Simulation summary

Task: estimate the DFT-HSE06 result for GaBP2 in R3m (+3% biaxial strain in the (0001) plane, other dimensions held).
Answer: computed E_g^dir 1.791 eV

Task: estimate the PBEsol+DMFT result for a (100) film of MgCdZn4O6 (about 13 Å thick ({001} on the underlying tetragonal axes), with Cu for the outermost Zn).
Answer: computed E_gap 0.00 eV

Q: What does DFT-HSE06 give for ordered In0.75Ga0.25P0.5As0.5 in Amm2 (+2.25% shear deformation between [100] and [010])?
A: The lowest ω_opt(Γ) (< 0 if imaginary) is 48.98 cm^-1.

Q: What does r2SCAN and r2SCAN+rVV10 give for Ba6TeSe5 in C2/m?
A: The largest ω_LO among the polar modes is 171 cm^-1.

Q: What does DFT-r2SCAN give for Sr2Pd4GeBi3 in P-4m2?
A: The Fermi-level density of states g(E_F) in the presence of SOC is 0.51 per eV per atom.

Task: estimate the rVV10+SOC result for RaMgPH in P3m1 ((0001) in-plane biaxial strain of +1%).
Answer: lowest ω_opt(Γ) (< 0 if imaginary) 118.1 cm^-1

Q: What does DFT-r2SCAN give for YNiGa2Al4 in P4/mmm?
A: The shortest Ga–Ga bond length is 2.39 angstrom, the minimum Ni–Al interatomic distance is 2.44 angstrom and the minimum Y–Ga interatomic distance is 3.13 angstrom.

Task: estimate the r2SCAN+U+rVV10 result for alpha-VTeO4.
Answer: computed direct band gap deformation potential ∂E_g,dir/∂ln V 2.86 eV, logarithmic derivative of the magnetic moment with respect to volume 0.14 and K 37.5 GPa

Q: What does DFT-r2SCAN give for YCu2ScO4 in P-3m1?
A: The V/N is 14.0 Å³/atom.

Task: estimate the DFT-r2SCAN result for Ga2Al4N3As3 in Cm.
Answer: N(E) within ~0.4 eV of E_F 0.050 states/eV per atom

Q: What does DFT-HSE06 give for a neutral Se-site vacancy (next to 3 Ba and 3 Ca) in ordered Ba0.25Ca0.75Se in P63/mmc (supercell of 48 atoms)?
A: The computed energy of the lowest unoccupied state relative to the highest occupied state is 0.568 eV.

Q: What does r2SCAN+rVV10 give for K4MgBr6 in R-3c?
A: The specific heat at constant volume at 298 K is 0.405 kJ/(kg K).

Q: What does DFT-r2SCAN give for the (111) surface of ScMnAu4 in P4/mmm?
A: The work function is 4.16 eV.

Task: estimate the DFT-r2SCAN result for Lu on diamond(111).
Answer: interface energy E_int 1.81 J/m^2

Task: estimate the DFT-r2SCAN result for NaLiOsCl6 in P-31c.
Answer: minimum Os–Cl interatomic distance 2.34 angstrom, minimum Li–Cl interatomic distance 2.54 angstrom and minimum Na–Cl interatomic distance 2.81 angstrom

Q: What does SG4 give for TiPtCu4 in F-43m?
A: The heat of formation is -0.28 eV atom⁻¹.

Task: estimate the r2SCAN+rVV10 result for RuBr2Cl2 in Cmmm.
Answer: magnitude of the Br quadrupole coupling constant 294 MHz, highest ν_NQR(Br) 149 MHz, Cl-site V_zz 14.1 ×10²¹ V/m², Cl-site field-gradient asymmetry parameter 0.10, magnitude of the Cl quadrupole coupling constant 27.8 MHz and highest ν_NQR(Cl) 13.9 MHz

Task: estimate the DFT-r2SCAN result for MgInGaF6 in P312 (remark: signs depend on the cell's orientation).
Answer: SHG tensor component d22 -0.05 pm/V

Task: estimate the DFT-PBEsol result for CaY2S3O in Cm.
Answer: lowest ω_opt(Γ) (< 0 if imaginary) 96.26 cm^-1, orientationally averaged electronic relative permittivity ε_r,∞ 5.369 and isotropically averaged refractive index n(λ → ∞) 2.317

Task: estimate the DFT-HSE06 result for a defect pair of F in an interstitial position and a substitutional Ga impurity at the Si site in zinc-blende Si0.5Ge0.5 (ordered alloy) (remark: Ga_Si–F_i(0) can rearrange into a lower defect; Ga_Si–F_i can rearrange into a lower defect; F_i(+1) can rearrange into a lower defect; F_i can rearrange into a lower defect).
Answer: complex binding energy (> 0 is attractive) for Ga(Si)¹⁻ + F(i)¹⁺ → (Ga(Si)-F(i))⁰ 0.43 eV

Task: estimate the DFT-HSE06 result for Ruddlesden–Popper Sr3Ti2O7 in I4/mmm (+1.6% biaxial strain in the (001) plane, other dimensions held).
Answer: computed E_gap 3.33 eV
When unstrained Sr3Ti2O7 (layered perovskite, I4/mmm) is measured, the band gap is 3.2 eV.

Task: estimate the r2SCAN+U result for apatite-type Ba5Mn3O12F.
Answer: electron effective mass m* 13.00 m_e

Task: estimate the DFT-PBEsol result for Y3AgZn2 in P-3m1.
Answer: heat of formation -0.35 eV atom⁻¹

Task: estimate the DFT-r2SCAN result for Zr2Co2Sn in Cmmm (remark: With all its spins parallel, the crystal lies 22 meV per spin above this order in r2SCAN, which is far more than in the model. So its spins don't follow the model, and none of these values can be relied on).
Answer: paramagnetic Curie–Weiss temperature 423 K